Calculated properties

With r²SCAN, we obtain for LiCa3Ag2P3 (space group Amm2) a volume of the unit cell (Z = 2) of 353.7 Å³ and a volume per atom of 19.65 Å³.
Calculations on BeCd₆S₇ (space group R3) with HSE06 yield a cell volume (hexagonal axes, Z = 3) of 986.2 Å³ and a volume per atom of 23.48 Å³.
Calculations on Ge₂HfO₈Si (space group Cmm2) with LDA yield a volume of the unit cell of 231.8 Å³ and a number of atoms in the cell of 24.
Calculations on HfTiO₄ (hafnium titanate) (space group P2₁/c) with SevenNet-0 (machine-learned potential) yield a conventional cell volume (12 atoms) of 140.3 Å³ and a volume per atom of 11.69 Å³.